Computed values

revTPSS predicts that 211 MAX phase chromium aluminum carbide has a cell volume V (Z = 2) of 87.52 Å³ and a volume per atom of 10.94 Å³.